[GGA-PBEsol] SbTe2 (P-3m1): net magnetization = 0.0 Bohr magnetons per atom
[r²SCAN] V4SiSb2 (I4/mcm): net magnetization = 0.0 Bohr magnetons per atom
[r²SCAN+D4] silver monoiodide (P3m1): net magnetization = 0.0 Bohr magnetons per atom
[optB86b-vdW] verbeekite (palladium diselenide): net magnetization = 0.0 Bohr magnetons per atom
[HSEsol] Cs2PdBrCl4 (P4/mmm): net magnetization = 0.1 Bohr magnetons per atom
[r²SCAN+rVV10] SrBiI (P4/nmm): net magnetization = 0.0 Bohr magnetons per atom
[GGA-PBE] CsIrSi (P4/nmm): net magnetization = 0.0 Bohr magnetons per atom
[GGA-PBEsol] Na2GeS3 (Cmc21): net magnetization = 0.0 Bohr magnetons per atom